## Y4P2Se in R-3m, no. 166
r²SCAN+rVV10 results
layer thickness z_max − z_min from atomic coordinates: 9.79 Å
strain ε of the layer when freed from the bulk: -0.2 %
bulk layer spacing d: 12.95 Å
closest interlayer contact distance: 3.82 Å

## SiH in P-3m1, no. 164
r²SCAN+rVV10 results
layer thickness z_max − z_min from atomic coordinates: 3.71 Å
strain ε of the layer when freed from the bulk: -0.2 %
bulk layer spacing d: 4.99 Å
closest interlayer contact distance: 2.58 Å